DFT results

C8H4N4S2 (P2_1/c) by r2SCAN+rVV10 → occupation n_3p per S atom 3.8, VBM-referenced center of mass of the occupied S 3p partial DOS -3.93 eV
Sr2HoNbO6 (P21/c) by DFT (r2SCAN) → occupation n_5d per Ho atom 1.3, VBM-referenced center of mass of the occupied Ho 5d partial DOS -2.17 eV, occupation n_4d per Nb atom 2.5, VBM-referenced center of mass of the occupied Nb 4d partial DOS -3.11 eV, occupation n_2p per O atom 5.0, VBM-referenced center of mass of the occupied O 2p partial DOS -1.51 eV
LaRuSn (Pnma) by DFT (r2SCAN) → occupation n_5s per Sn atom 1.3, E_F-referenced center of mass of the occupied Sn 5s partial DOS -7.55 eV, occupation n_5p per Sn atom 2.6, E_F-referenced center of mass of the occupied Sn 5p partial DOS -2.61 eV
ScNi6B4 (I-42m) by DFT (r2SCAN) → occupation n_3d per Sc atom 1.9, E_F-referenced center of mass of the occupied Sc 3d partial DOS -3.44 eV, occupation n_3d per Ni atom 8.8, E_F-referenced center of mass of the occupied Ni 3d partial DOS -2.57 eV, occupation n_2p per B atom 2.8, E_F-referenced center of mass of the occupied B 2p partial DOS -5.87 eV